DFT results

With PET-OMat-S (machine-learned potential), we obtain for Rb2CdHfS4 [P-6m2] a unit-cell volume (8 atoms) of 258.1 Å³ and a volume per atom of 32.26 Å³.

Calculations on FeB-type TiSi with BEEF-vdW yield a unit cell volume of 118.6 Å³ and a number of formula units Z of 4.

With r2SCAN meta-GGA, we obtain for TiTa3Se6 [P6_322] a conventional cell volume of 410.8 Å³, a number of formula units Z of 2 and a volume per atom of 20.54 Å³.

Calculations on MgSc3Pt2 [P4/mmm] with PET-OMat-S (machine-learned potential) yield a cell volume of 117.0 Å³ and a number of atoms in the cell of 6.

With DFT-LDA, we obtain for SrCd2As2 [P-3m1] a unit-cell volume of 120.4 Å³ and a number of atoms in the cell of 5.

Calculations on W2IrRh3Al2 [Fmm2] with r2SCAN meta-GGA yield a cell volume of 446.2 Å³ and a number of formula units Z of 4.

With r2SCAN+rVV10, we obtain for NiPdCl6 [R-3] a conventional cell volume (hexagonal axes) of 479.8 Å³ and a number of formula units Z of 3.

With DFT (PBEsol), we obtain for YScNb2O8 [P2] (remark: doubtful) a volume of the conventional unit cell of 138.9 Å³ and a number of formula units Z of 1.